According to r²SCAN+U shifted to the HSE06 gap, Bi2CoSnO6 [No. 14] has an optical absorption edge at 1 μm⁻¹ (direct transitions only) of 3.87 eV, a computed offset of the absorption onset above the band gap of 0.08 eV, an optical absorption edge at 10 μm⁻¹ (direct transitions only) of 4.16 eV, a 589 nm absorption coefficient due to k-conserving transitions of 0.00 per μm and a maximum theoretical PV efficiency for a 0.5-micrometer-thick absorber (direct absorption only) of 0.1 %.
At the r²SCAN shifted to the HSE06 gap level, M'-lutetium tantalate [No. 13] shows an optical absorption edge at 1 μm⁻¹ (direct transitions only) of 6.13 eV, a computed offset of the absorption onset above the band gap of 0.34 eV, an optical absorption edge at 10 μm⁻¹ (direct transitions only) of 6.23 eV, a 589 nm absorption coefficient due to k-conserving transitions of 0.00 per μm and a maximum theoretical PV efficiency for a 0.5-micrometer-thick absorber (direct absorption only) of 0.0 %.
According to r²SCAN+rVV10 shifted to the HSE06 gap, C17H23NO4 [No. 1] has an optical absorption edge at 1 μm⁻¹ (direct transitions only) of 5.42 eV, a computed offset of the absorption onset above the band gap of 0.24 eV, an optical absorption edge at 10 μm⁻¹ (direct transitions only) of 5.77 eV, a 589 nm absorption coefficient due to k-conserving transitions of 0.00 per μm and a maximum theoretical PV efficiency for a 0.5-micrometer-thick absorber (direct absorption only) of 0.0 %.
According to r²SCAN+U shifted to the HSE06 gap, cerium(III) formate (Ce(HCO2)3) [No. 160] has an optical absorption edge at 1 μm⁻¹ (direct transitions only) of 4.41 eV, a computed offset of the absorption onset above the band gap of 0.08 eV, an optical absorption edge at 10 μm⁻¹ (direct transitions only) of 7.35 eV, a 589 nm absorption coefficient due to k-conserving transitions of 0.00 per μm and a maximum theoretical PV efficiency for a 0.5-micrometer-thick absorber (direct absorption only) of 0.0 %.
According to r²SCAN+rVV10 shifted to the HSE06 gap, C4H4Br4O4Pb3 [No. 60] has an optical absorption edge at 1 μm⁻¹ (direct transitions only) of 4.20 eV, a computed offset of the absorption onset above the band gap of 0.06 eV, an optical absorption edge at 10 μm⁻¹ (direct transitions only) of 4.39 eV, a 589 nm absorption coefficient due to k-conserving transitions of 0.00 per μm and a maximum theoretical PV efficiency for a 0.5-micrometer-thick absorber (direct absorption only) of 0.0 %.
At the r²SCAN shifted to the HSE06 gap level, yttrium metaborate (YB3O6) [No. 72] shows an optical absorption edge at 1 μm⁻¹ (direct transitions only) of 7.64 eV, a computed offset of the absorption onset above the band gap of 0.71 eV, an optical absorption edge at 10 μm⁻¹ (direct transitions only) of 7.90 eV, a 589 nm absorption coefficient due to k-conserving transitions of 0.00 per μm and a maximum theoretical PV efficiency for a 0.5-micrometer-thick absorber (direct absorption only) of 0.0 %.
At the r²SCAN shifted to the HSE06 gap level, LaGdO2Cl2 [P4mm] shows an optical absorption edge at 1 μm⁻¹ (direct transitions only) of 5.91 eV, a computed offset of the absorption onset above the band gap of 0.09 eV, an optical absorption edge at 10 μm⁻¹ (direct transitions only) of 6.05 eV, a 589 nm absorption coefficient due to k-conserving transitions of 0.00 per μm and a maximum theoretical PV efficiency for a 0.5-micrometer-thick absorber (direct absorption only) of 0.0 %.
According to r²SCAN shifted to the HSE06 gap, Na2ZnSi3O8 [No. 4] has an optical absorption edge at 1 μm⁻¹ (direct transitions only) of 6.26 eV, a computed offset of the absorption onset above the band gap of 0.34 eV, an optical absorption edge at 10 μm⁻¹ (direct transitions only) of 7.53 eV, a 589 nm absorption coefficient due to k-conserving transitions of 0.00 per μm and a maximum theoretical PV efficiency for a 0.5-micrometer-thick absorber (direct absorption only) of 0.0 %.
At the r²SCAN shifted to the HSE06 gap level, GdLu7O12 [No. 24] shows an optical absorption edge at 1 μm⁻¹ (direct transitions only) of 5.32 eV, a computed offset of the absorption onset above the band gap of 0.07 eV, an optical absorption edge at 10 μm⁻¹ (direct transitions only) of 6.42 eV, a 589 nm absorption coefficient due to k-conserving transitions of 0.00 per μm and a maximum theoretical PV efficiency for a 0.5-micrometer-thick absorber (direct absorption only) of 0.0 %.
At the r²SCAN shifted to the HSE06 gap level, Ga2Al2Sb2O9 [No. 55] shows an optical absorption edge at 1 μm⁻¹ (direct transitions only) of 4.60 eV, a computed offset of the absorption onset above the band gap of 0.64 eV, an optical absorption edge at 10 μm⁻¹ (direct transitions only) of 5.00 eV, a 589 nm absorption coefficient due to k-conserving transitions of 0.00 per μm and a maximum theoretical PV efficiency for a 0.5-micrometer-thick absorber (direct absorption only) of 0.0 %.
At the r²SCAN+U shifted to the HSE06 gap level, MgHfV2O6 [No. 1] shows an optical absorption edge at 1 μm⁻¹ (direct transitions only) of 2.98 eV, a computed offset of the absorption onset above the band gap of 0.03 eV, an optical absorption edge at 10 μm⁻¹ (direct transitions only) of 3.04 eV, a 589 nm absorption coefficient due to k-conserving transitions of 0.00 per μm and a maximum theoretical PV efficiency for a 0.5-micrometer-thick absorber (direct absorption only) of 4.3 %.
At the r²SCAN shifted to the HSE06 gap level, Ba3Sr2CaO6 [C2/m] shows an optical absorption edge at 1 μm⁻¹ (direct transitions only) of 3.98 eV, a computed offset of the absorption onset above the band gap of 0.03 eV, an optical absorption edge at 10 μm⁻¹ (direct transitions only) of 4.83 eV, a 589 nm absorption coefficient due to k-conserving transitions of 0.00 per μm and a maximum theoretical PV efficiency for a 0.5-micrometer-thick absorber (direct absorption only) of 0.0 %.
According to r²SCAN shifted to the HSE06 gap, Ra3MgNb2O9 [No. 164] has an optical absorption edge at 1 μm⁻¹ (direct transitions only) of 4.50 eV, a computed offset of the absorption onset above the band gap of 0.20 eV, an optical absorption edge at 10 μm⁻¹ (direct transitions only) of 4.76 eV, a 589 nm absorption coefficient due to k-conserving transitions of 0.00 per μm and a maximum theoretical PV efficiency for a 0.5-micrometer-thick absorber (direct absorption only) of 0.0 %.
According to r²SCAN shifted to the HSE06 gap, K3La2YO6 [No. 12] has an optical absorption edge at 1 μm⁻¹ (direct transitions only) of 5.34 eV, a computed offset of the absorption onset above the band gap of 0.10 eV, an optical absorption edge at 10 μm⁻¹ (direct transitions only) of 5.75 eV, a 589 nm absorption coefficient due to k-conserving transitions of 0.00 per μm and a maximum theoretical PV efficiency for a 0.5-micrometer-thick absorber (direct absorption only) of 0.0 %.
According to r²SCAN+rVV10 shifted to the HSE06 gap, C4H11N2O6P [No. 4] has an optical absorption edge at 1 μm⁻¹ (direct transitions only) of 6.59 eV, a computed offset of the absorption onset above the band gap of 0.03 eV, an optical absorption edge at 10 μm⁻¹ (direct transitions only) of 6.66 eV, a 589 nm absorption coefficient due to k-conserving transitions of 0.00 per μm and a maximum theoretical PV efficiency for a 0.5-micrometer-thick absorber (direct absorption only) of 0.0 %.
At the r²SCAN+U shifted to the HSE06 gap level, NiTiO3 [R3c] shows an optical absorption edge at 1 μm⁻¹ (direct transitions only) of 4.10 eV, a computed offset of the absorption onset above the band gap of 0.05 eV, an optical absorption edge at 10 μm⁻¹ (direct transitions only) of 4.21 eV, a 589 nm absorption coefficient due to k-conserving transitions of 0.00 per μm and a maximum theoretical PV efficiency for a 0.5-micrometer-thick absorber (direct absorption only) of 0.0 %.
At the r²SCAN+U shifted to the HSE06 gap level, Cs2AgFe3F12 [No. 2] shows an optical absorption edge at 1 μm⁻¹ (direct transitions only) of 3.22 eV, a computed offset of the absorption onset above the band gap of 0.20 eV, an optical absorption edge at 10 μm⁻¹ (direct transitions only) of 3.36 eV, a 589 nm absorption coefficient due to k-conserving transitions of 0.00 per μm and a maximum theoretical PV efficiency for a 0.5-micrometer-thick absorber (direct absorption only) of 2.3 %.
At the r²SCAN+rVV10 shifted to the HSE06 gap level, C4H6AgN3O3S [P-1] shows an optical absorption edge at 1 μm⁻¹ (direct transitions only) of 4.72 eV, a computed offset of the absorption onset above the band gap of 0.56 eV, an optical absorption edge at 10 μm⁻¹ (direct transitions only) of 5.27 eV, a 589 nm absorption coefficient due to k-conserving transitions of 0.00 per μm and a maximum theoretical PV efficiency for a 0.5-micrometer-thick absorber (direct absorption only) of 0.0 %.
At the r²SCAN+rVV10 shifted to the HSE06 gap level, ordered NpBr0.5Cl2.5 [No. 6] shows an optical absorption edge at 1 μm⁻¹ (direct transitions only) of 3.76 eV, a computed offset of the absorption onset above the band gap of 0.03 eV, an optical absorption edge at 10 μm⁻¹ (direct transitions only) of 5.48 eV, a 589 nm absorption coefficient due to k-conserving transitions of 0.00 per μm and a maximum theoretical PV efficiency for a 0.5-micrometer-thick absorber (direct absorption only) of 0.4 %.
At the r²SCAN shifted to the HSE06 gap+SOC level, PbGaCl3 [No. 12] shows an optical absorption edge at 1 μm⁻¹ (direct transitions only) of 3.29 eV, a computed offset of the absorption onset above the band gap of 0.18 eV, an optical absorption edge at 10 μm⁻¹ (direct transitions only) of 3.73 eV, a 589 nm absorption coefficient due to k-conserving transitions of 0.00 per μm and a maximum theoretical PV efficiency for a 0.5-micrometer-thick absorber (direct absorption only) of 2.2 %.
According to r²SCAN+U shifted to the HSE06 gap, CaFeF4 [No. 140] has an optical absorption edge at 1 μm⁻¹ (direct transitions only) of 5.93 eV, a computed offset of the absorption onset above the band gap of 1.86 eV, an optical absorption edge at 10 μm⁻¹ (direct transitions only) of 7.76 eV, a 589 nm absorption coefficient due to k-conserving transitions of 0.00 per μm and a maximum theoretical PV efficiency for a 0.5-micrometer-thick absorber (direct absorption only) of 0.0 %.
According to r²SCAN+rVV10 shifted to the HSE06 gap, NaIn2AcBr6 [R3] has an optical absorption edge at 1 μm⁻¹ (direct transitions only) of 4.21 eV, a computed offset of the absorption onset above the band gap of 0.06 eV, an optical absorption edge at 10 μm⁻¹ (direct transitions only) of 4.30 eV, a 589 nm absorption coefficient due to k-conserving transitions of 0.00 per μm and a maximum theoretical PV efficiency for a 0.5-micrometer-thick absorber (direct absorption only) of 0.0 %.
According to r²SCAN shifted to the HSE06 gap, La4VOSe6 [P63mc] has an optical absorption edge at 1 μm⁻¹ (direct transitions only) of 3.14 eV, a computed offset of the absorption onset above the band gap of 0.22 eV, an optical absorption edge at 10 μm⁻¹ (direct transitions only) of 3.24 eV, a 589 nm absorption coefficient due to k-conserving transitions of 0.00 per μm and a maximum theoretical PV efficiency for a 0.5-micrometer-thick absorber (direct absorption only) of 3.3 %.
According to r²SCAN+U shifted to the HSE06 gap, MgMnF4 [No. 14] has an optical absorption edge at 1 μm⁻¹ (direct transitions only) of 6.74 eV, a computed offset of the absorption onset above the band gap of 1.18 eV, an optical absorption edge at 10 μm⁻¹ (direct transitions only) of 7.29 eV, a 589 nm absorption coefficient due to k-conserving transitions of 0.00 per μm and a maximum theoretical PV efficiency for a 0.5-micrometer-thick absorber (direct absorption only) of 0.0 %.